With r2SCAN, we obtain for BaRuAs in No. 129 a volume of the conventional unit cell (Z = 2) of 175.2 Å³ and a volume per atom of 29.19 Å³.